DFT results

Task: estimate the r2SCAN with spin–orbit coupling result for mobile holes (h⁺) in PtCa4O6 in R-3c (remark: The holes are so heavy that they may hop rather than move in bands, which the calculation assumes).
Answer: maximum PF/τ at room temperature 6.9 ×10¹⁰ W/(m K² s), maximum PF/τ at 600 K 7.0 ×10¹⁰ W/(m K² s) and maximum PF/τ at 900 K 6.5 ×10¹⁰ W/(m K² s)

Q: What does DFT (r2SCAN) give for NbCoRhPt in Pmmm?
A: The average partial charge on niobium by Bader partitioning is 1.49 e, the average partial charge on cobalt by Bader partitioning is 0.11 e, the average partial charge on rhodium by Bader partitioning is -0.56 e and the average partial charge on platinum by Bader partitioning is -1.04 e.

Task: estimate the WC result for the (010) surface plane of Ge5S2SeTe2 in Cm (thickness t = 7.9 Å).
Answer: surface ionisation energy 4.81 eV

Task: estimate the DFT (r2SCAN) result for Hg2Zn2OF6 in Fd-3m.
Answer: 5d orbital population per Hg atom (occupied states) 9.9, DOS-weighted average of E − E_VBM over occupied Hg 5d states -4.22 eV, 3d orbital population per Zn atom (occupied states) 10, DOS-weighted average of E − E_VBM over occupied Zn 3d states -2.98 eV, 2p orbital population per O atom (occupied states) 5.1 and DOS-weighted average of E − E_VBM over occupied O 2p states -2.14 eV

Q: What does r2SCAN+rVV10 give for Sn2InScCl8 in P-1?
A: The In quadrupolar coupling constant C_Q (absolute value) is 84.3 MHz, the highest pure quadrupole resonance frequency of indium is 14.0 MHz, the electric field gradient V_zz at Sn is -14.0 ×10²¹ V/m² and the quadrupole asymmetry parameter for tin is 0.38.

Task: estimate the DFT (r2SCAN) result for La3CaS4 in Cmmm.
Answer: C44 28.1 GPa, C55 80.5 GPa and C66 27.6 GPa

Task: estimate the the study of a defect in HSE06 (with r2SCAN+rVV10's lattice and size correction) result for substitutional antimony on the magnesium site in CdMg2Se3 in Cc.
Answer: E_C − E_D (HSE06) 0.68 eV, defect acceptor charge transition level (CTL) relative to E_V from the HSE06 hybrid functional 2.76 eV and min(E_T − E_V, E_C − E_T) for the deepest defect level in HSE06 0.68 eV

Q: What does r2SCAN+rVV10 give for MgHfSe3 in Cmc21?
A: The in-plane conduction-band effective mass is 0.59 m0, the electron density-of-states effective mass is 2.9 m0, the conduction band effective density of states N_c at room temperature is 1.3e+20 per cm³, the gap to the next-higher conduction band is 0.13 eV, the hole effective mass m_h* is 0.76 m0 and the in-plane hole effective mass is 1.1 m0.

Task: estimate the DFT (r2SCAN) result for Sr6AsP2At3 in C2/m (+1% strain applied along the [100] axis) (remark: doubtful).
Answer: directionally averaged hole effective mass (harmonic mean) 0.835 m0

Task: estimate the DFT (r2SCAN) result for Ga2Te5 in I4/m.
Answer: temperature coefficient of the conduction band edge at room temperature (fixed lattice) -0.27 meV/K, zero-point renormalization of the conduction band minimum at fixed lattice parameters -26 meV and CB edge energy shift ΔE_c at room temperature excluding lattice expansion -90 meV

Task: estimate the HSE06+BSE result for a sheet of HgBr2 in P-3m1 (1 layer).
Answer: binding energy E_bind of the lowest momentum-direct exciton 1.176 eV and E_opt (first bright exciton) 2.508 eV

Q: What does DSH give for RbKAsOF5 in Imm2?
A: The calculated energy band gap is 9.34 eV.

Q: What does r2SCAN+rVV10 with HSE06 band edges give for a film of rhombohedral alumina(0001) on magnesium iodide (0001)?
A: The VBM of the film relative to the substrate is -0.805 eV and the CBM of the film relative to the substrate is 3.25 eV.

Task: estimate the r2SCAN+rVV10 result for amorphous GeAsTeS (atomic ratio Ge:As:Te:S = 36:28:26:10) (remark: a learned potential made the glass; this method failed its lab check; its conductivities tend to be low).
Answer: thermal conductivity (Allen-Feldman, 600 K) 0.175 W m-1 K-1

Task: estimate the PET-OMAD-S (machine-learned potential) result for WSe3 in Im-3.
Answer: bulk modulus B_0 76 GPa

Task: estimate the r2SCAN+rVV10 result for Sn2As2Se5 in P-3m1.
Answer: average volume per atom 24.6 Å³ per atom

Task: estimate the DFT (r2SCAN) result for CuNi3Sr2Sb4 in P-4m2.
Answer: unscreened plasma energy of the conduction electrons 4.03 eV, minimum unscreened plasma energy over polarizations 3.31 eV, lowest bulk plasmon energy 14.16 eV, localised surface plasmon Q factor (−ε_1/ε_2) for 633 nm light 0.17, total solar absorptance of an opaque surface 46 % and visible transmittance T_vis at a film thickness of 10 nm 51 %

Q: What does hybrid DFT (HSE06) give for MnCa2AsO6 in P21/m?
A: The calculated energy band gap is 2.84 eV.

Q: What does DFT-PBEsol give for LiLuNiGe in F-43m (on the lattice of LiLuNiSi)?
A: The directionally averaged hole effective mass (harmonic mean) is 0.316 m0 and the maximum site-projected spin moment is 0.000 μ_B.

Task: estimate the r2SCAN+rVV10 with HSE06 band edges result for a film of Ba3In2O6(001) on indium phosphide (100).
Answer: VBM of the film relative to the substrate -1.60 eV and CBM of the film relative to the substrate -0.87 eV

Task: estimate the DFT (r2SCAN) result for the (111) surface plane of Heusler InMnPd2 (outermost layer half a layer of Mn, subsurface Pd).
Answer: surface energy per unit area 1.44 J/m²

Task: estimate the DFT (r2SCAN) result for the (112) surface plane of Zr3Y4O12 in P-1 (outermost layer O, subsurface O and 4 O).
Answer: displacement of surface oxygen atoms away from the middle of the slab -0.35 Å

Q: What does r2SCAN+rVV10 with HSE06 band edges give for Fm-3m MgSe(100) on Ia-3 Sc2O3(110)?
A: The VBM of the film relative to the substrate is 2.38 eV and the CBM of the film relative to the substrate is -0.76 eV.

Q: What does hybrid DFT (HSE06) give for the (010) surface plane of CdPb5Se6 in C2/m (thickness t = 19.1 Å)?
A: The calculated E_g^dir is 1.153 eV.

Q: What does r2SCAN+rVV10 with HSE06 band edges give for a film of bismuth oxyselenide (103) on silicon disulfide (110)?
A: The VBM of the film relative to the substrate is 1.52 eV.

Q: What does r2SCAN+rVV10 give for AuPb2I7 in P-1?
A: The average partial charge on lead by Bader partitioning is 1.03 e, the average partial charge on gold by Bader partitioning is 0.15 e and the average partial charge on iodine by Bader partitioning is -0.32 e.

Q: What does DFT (r2SCAN) give for Rh3ZrHf2 in P4/mmm?
A: The ω_p is 4.49 eV, the rms Fermi velocity ⟨v_F²⟩^(1/2) is 4.10 ×10⁵ m/s, the figure of merit ρ_0λ is 11.1 ×10⁻¹⁶ Ω m², the minimum plasma frequency is 3.26 eV, the max. plasma freq. is 5.00 eV and the ρλ along the most favorable axis is 9.42 ×10⁻¹⁶ Ω m².

Task: estimate the DFT (r2SCAN) result for AgTlTeF6 in P3.
Answer: ab-plane hole mass 12 m0 and hole effective mass along the c axis 13 m0

Task: estimate the r2SCAN with HSE06 band edges result for substitutional chlorine on the sulfur site in YPS in Pnma (growth environment most conducive to this defect, lattice site 4c (0.49, 0.25, 0.69)).
Answer: defect formation energy of the +1 charge state for E_F at the valence band edge -0.57 eV and defect formation energy of the 0 charge state for E_F at the valence band edge 0.32 eV

Task: estimate the HISS result for Ni4Nb in I4/m.
Answer: frequency of the lowest Γ-point optical mode (negative values denote imaginary frequencies) 173.7 cm^-1

Q: What does r2SCAN+rVV10 give for Ba2SiS4 in P21/c?
A: The m*_h,b is 1.6 m0 and the a-axis hole mass m_h,a is 1.6 m0.

Task: estimate the DFT (r2SCAN) result for KSr2Si3O8(OH) in P-1.
Answer: calculated energy band gap 5.34 eV